Simulation summary

Formula & Symmetry & System & Method & Remark & Result & lab value \\
\hline
Pd3P2S8 & P-3m1 & - & DFT-PBEsol & - & enthalpy of formation -0.3 eV/atom & - \\
BaCaMg$_2$ & No. 123 & - & DFT-r2SCAN & - & shear modulus μ 12.5 GPa; tensile modulus 31.2 GPa; Poisson's coefficient ν 0.25; crystallographic density D$_x$ 2.58 g/cm^3; K 20.4 GPa; universal anisotropy factor A$_U$ 2.0 & - \\
LaInO3/BaZrO3 on BaZrO3(001) & - & - & a dielectric-dependent hybrid + SOC & this method failed a lab check: barrier for electrons & CBM of the second layer relative to the first layer 0.236 eV & - \\
Ag$_2$InF$_6$ & No. 136 & - & DFT-r2SCAN & - & enthalpy of formation -1.9 eV/atom & - \\
CaAl$_2$O$_4$ (monocalcium aluminate) & No. 4 & - & r2SCAN+rVV10 & - & crystallographic density D$_x$ 2.98 g/cm^3; energy above the convex hull of competing phases 36 meV/atom; cohesive energy of the solid 6.36 eV/atom & CaAl2O4 (monoclinic, P21/c): density 2.98 g/cm³ (298 K) \\
Pt$_3$Cd$_2$ & No. 155 & - & DFT-r2SCAN & - & root mean square Fermi velocity 3.95 10⁵ m/s; plasma energy along the a direction 3.54 eV; intraband plasma frequency for b-axis polarisation 3.54 eV; Drude plasma frequency for E ∥ c 3.72 eV & - \\
Mg$_3$ZrAu$_4$ & No. 123 & - & DFT-r2SCAN & - & cell volume per atom 18 Å3/atom & - \\
CsP$_{15}$ & No. 2 & - & r2SCAN+rVV10 & - & distance to the convex hull 0.0 meV/atom; cohesive energy of the solid 3.51 eV/atom; crystallographic density D$_x$ 2.50 g/cm^3 & - \\
Mg$_3$MoN$_4$ & No. 31 & +0.75% biaxial strain in the (010) plane & MS-B86bl & - & calculated E$_g$ (direct) 3.486 eV & - \\
C$_{16}$H$_{10}$CoN$_{12}$ & No. 12 & - & r2SCAN+rVV10 & - & total magnetic moment per atom 0.0 μB/atom & - \\
PtSnMoS$_6$ & No. 156 & on the lattice of PtSnMoSe6 & MS-PBEl & - & density of states N(E) averaged over approximately E$_F$ ± 0.2 eV 0.304 states/eV per atom & - \\
La2MgSnO6 & P21/c & - & DFT-r2SCAN & - & mean atoms-in-molecules (AIM) charge on La 2.15 e; mean atoms-in-molecules (AIM) charge on Mg 1.76 e; mean atoms-in-molecules (AIM) charge on Sn 2.52 e; mean atoms-in-molecules (AIM) charge on O -1.43 e & - \\
CaMg$_2$F$_6$ & No. 12 & - & r2SCAN shifted to the HSE06 gap & - & static refractive index n(0) 1.37; optical dielectric constant 1.89; real refractive index (589 nm) 1.38; static electronic birefringence 0.012; birefringence at 589 nm 0.012; reciprocal dispersive power 110 & CaMg2F6 (phase not stated): refractive index 1.405 (at 589 nm, least principal value) \\
MgCl$_2$/GaSe bilayer & - & - & r2SCAN+rVV10 with HSE06 band edges & - & CBM of the top layer relative to the bottom layer 1.56 eV & - \\
HgZnSe$_2$ & No. 8 & - & DFT-PBEsol & - & frequency of the lowest Γ-point optical mode (negative values denote imaginary frequencies) 21.94 1/cm & - \\
Zr$_3$Tc & No. 71 & - & DFT-r2SCAN & - & EFG V$_{zz}$ (Tc) 7.93 ×10²¹ V/m²; asymmetry parameter η of the Tc EFG tensor 0.12; Tc NQCC (absolute value) 24.7 MHz; highest NQR transition frequency for Tc 4.12 MHz & - \\
MnGaRhO6 & P42nm & - & r2SCAN+U & - & free-carrier plasma frequency 0.19 eV; √⟨v_F²⟩ 1.00 ×10⁵ m/s; lowest free-carrier plasma energy 0.16 eV; largest principal plasma frequency 0.20 eV; spin polarization of the current 94 % & - \\
zinc-blende aluminum antimonide (110) covered by cubic potassium hexachloroplatinate (111) & - & - & r2SCAN+rVV10 & - & work of separation 0.471 J/m^2; shortest nearest-neighbour distance across the interface 2.14 Å; interfacial dipole 0.271 eV & - \\
HgPbS2 & P-4m2 & at 1.5 GPa & rVV10 & - & calculated E$_g$ (direct) 0.882 eV & - \\
tetragonal NdCo₂Ge₂ & I4/mmm, No. 139 & - & DFT-r2SCAN & - & mean atoms-in-molecules (AIM) charge on Nd 1.57 e; mean atoms-in-molecules (AIM) charge on Co -0.24 e; mean atoms-in-molecules (AIM) charge on Ge -0.54 e & - \\
crystalline Ta$_3$ScN$_4$/a-HfSiO$_4$ & - & - & DFT-r2SCAN & a learned potential made the glass; this method failed its lab check & WF_eff 4.797 eV & - \\
Ca$_2$ZnAl$_3$ & No. 8 & - & DFT-r2SCAN & - & density of states at the Fermi level 0.37 per eV per atom & - \\
calcium metagermanate garnet & - & chlorine-for-oxygen substitution (ClO), site 16f at 0.07 0.33 0.03 & r2SCAN with HSE06 band edges & - & N$_{unpaired}$ (q = +1) 0.00; N$_{unpaired}$ (q = 0) 1; N$_{unpaired}$ (q = -1) 0.00 & - \\
nantokite (copper(I) chloride) & - & on the r2SCAN structure & r2SCAN with independent particles and HSE06's gap, at 589 nm & - & real part of the refractive index 2.10; birefringence δ 0.000 & refractive index 1.93 (at 589 nm, 298 K) \\